First-principles data

compound; symmetry; theory; ε1 at 633 nm; imaginary part of the relative permittivity at 633 nm
trigonal Mo3Te2S4; P3m1; r2SCAN+rVV10; 17; 9.1